First-principles data

Li2Hg2Al (#166) | DFT-r2SCAN | cell volume V (hexagonal axes): 270.0 Å³ | number of atoms in the cell: 15
La2CoGa (#160) | DFT-HSE06 | cell volume V (hexagonal axes, Z = 3): 310.2 Å³